| crystal | space group | system | functional | remark | surface energy γ [J/m²] |
|---|---|---|---|---|---|
| InGa2AlBi2Sb2 | R3m | (11-20) surface plane | r2SCAN | - | 0.5 |
| La3InPo6 | Cmc21 | (110) surface | r2SCAN | - | 0.3 |
| Li6Mn2ON2S | P4mm | (101) surface | r2SCAN | - | 0.7 |
| Sr2SnSb2 | P4/mbm | (100) surface plane, film thickness 16.4 Å | MS-B86bl | doubtful: it includes the strain energy of another functional's geometry | 0.4 |
| ordered Ag2Se0.5S0.5 | P21 | (11-1) surface plane | r2SCAN+rVV10 | - | 0.5 |
| CaMg4Te5 | R-3m | (10-17) surface plane | r2SCAN+rVV10 | - | 0.5 |
| Al3TaN4 | P63mc | (10-10) surface plane | r2SCAN | - | 2.3 |
| BiNb2O6F | Imma | (010) surface plane | r2SCAN | perhaps lowered by a distortion | 0.6 |